Calculated properties

Within r2SCAN+U, VO(OH) [Pc] is found to have a unit cell volume (Z = 2) of 66.48 Å³.